We ran r²SCAN on tetragonal Ba-Ag-In-Sn compound Ba2Ag3In4Sn in P-4m2 and found that its ε′(633 nm) is -5.4 and its ε2 at 633 nm is 16.
When monoclinic KHfPS5 in C2/m is calculated with r²SCAN+rVV10 shifted to the HSE06 gap, the refractive index (589 nm, 8° from c) is 2.23, the RI at 589 nm (almost normal to the bc plane) is 2.35 and the real part of the refractive index for E ∥ b at 589 nm is 2.42.
When tetragonal ordered Sr1.5Ca0.5MnO4 in P4mm (evaluated at temperature T = 300 K) is calculated with r²SCAN+U, the frequency below which phonons contribute 50% of κL in 100 nm grains is 93 cm^-1 and the frequency below which phonons contribute 90% of κL in 100 nm grains is 408 cm^-1.
We ran HSE06 on a Nb_Ta center (14-fold site) in monoclinic Zr2Ta3Ge4 (zirconium tantalum germanide) in P2_1/c (1 of 12 replaced) and found that its DOS near EF (about ±0.4 eV) is 0.302 states/eV per atom.